Computed values

| Formula | Symmetry | Method | Result |
|---|---|---|---|
| MgScSi | Pnma | PBE | unit cell volume 229.7 Å³; number of formula units Z 4 |
| HNaO | R3m | r2SCAN | unit cell volume (hexagonal axes, 9 atoms) 89.55 Å³ |
| Cd4STe3 | P3m1 | PBEsol | unit cell volume 254.8 Å³; number of formula units Z 1 |
| Bi2CoMnSb2 | Pm | SevenNet-l3i5 (machine-learned potential) | unit cell volume 139.5 Å³; number of atoms in the cell 6 |
| HfTiO | P3m1 | LDA | unit cell volume (Z = 1) 39.50 Å³ |
| Ca2FeO6Rh | P21/c | r2SCAN+U | unit cell volume 224.8 Å³; number of formula units Z 2 |
| F6GaSnTl | P3 | rVV10 | unit cell volume (9 atoms) 146.7 Å³ |
| alpha-NbO2 | I41/a | r2SCAN | unit cell volume 1129 Å³; number of atoms in the cell 96 |
| C10H10Cl2N2 | P-1 | r2SCAN+rVV10 | unit cell volume (Z = 2) 507.8 Å³ |
| AlCuO2 | I-42d | rigid-ion Morse (force field) | unit cell volume (16 atoms) 148.6 Å³ |
| HgMg3O4 | C2/m | r2SCAN | unit cell volume 170.8 Å³; number of atoms in the cell 16; volume per atom 10.67 Å³ |
| CaO6SrZr2 | P4/mmm | rigid-ion Morse (force field) | unit cell volume 142.1 Å³; number of formula units Z 1 |
| AsBaSr | P21/m | r2SCAN+rVV10 | unit cell volume 290.0 Å³; number of atoms in the cell 6; volume per atom 48.33 Å³ |
| BiSbSe2Te | R3m | LDA | unit cell volume (hexagonal axes, 15 atoms) 417.4 Å³; volume per atom 27.82 Å³ |
| NiO4Te | I41md | r2SCAN+U | unit cell volume (Z = 4) 262.6 Å³ |
| black orthorhombic CsI3Pb | - | r2SCAN-L | unit cell volume 970.0 Å³; number of atoms in the cell 20 |
| face-centered cubic Li | - | PBE | unit cell volume (4 atoms) 78.99 Å³ |
| Sn2V2Y | I4/mmm | PBEsol | unit cell volume 201.7 Å³; number of atoms in the cell 10 |
| Mg5Se2Te4Zn | P3m1 | HSE06 | unit cell volume 364.7 Å³; number of atoms in the cell 12 |
| AgAl8AuCu2 | C222 | PBEsol | unit cell volume 384.0 Å³; number of formula units Z 2 |
| Fe2PbSn | P-6m2 | MACE-MPA-0 (machine-learned potential) | unit cell volume (12 atoms) 226.9 Å³ |
| MoSi8W3 | Cmmm | MACE-MPA-0 (machine-learned potential) | unit cell volume 324.5 Å³; number of formula units Z 2 |
| cubic perovskite BaO3Ti | - | PBE | unit cell volume (5 atoms) 65.98 Å³; volume per atom 13.20 Å³ |
| Al2N2NbZr3 | P3m1 | PET-MAD-S 1.6 (machine-learned potential) | unit cell volume (8 atoms) 126.7 Å³ |
| Co3NiPt2 | P3m1 | PBEsol | unit cell volume (6 atoms) 73.87 Å³; volume per atom 12.31 Å³ |
| LuO3Sm | Pnma | PBE | unit cell volume (Z = 4) 285.2 Å³ |
| CSiSn | P-3m1 | PBEsol | unit cell volume 106.0 Å³; number of formula units Z 2 |
| rhombohedral BiI3 | R-3 | r2SCAN+D4 | unit cell volume (hexagonal axes, 24 atoms) 1060 Å³ |
| CuHf6Te2 | P-62m | PET-OMAD-S (machine-learned potential) | unit cell volume 181.8 Å³; number of atoms in the cell 9; volume per atom 20.20 Å³ |
| Au4MgSb2 | P42/mnm | PBEsol | unit cell volume 298.7 Å³; number of atoms in the cell 14; volume per atom 21.33 Å³ |
| Cd2Mg5S7 | R3m | PBEsol | unit cell volume (hexagonal axes) 973.8 Å³; number of formula units Z 3; volume per atom 23.18 Å³ |
| L12 Pt3In | Pm-3m | r2SCAN-L | unit cell volume (4 atoms) 66.36 Å³ |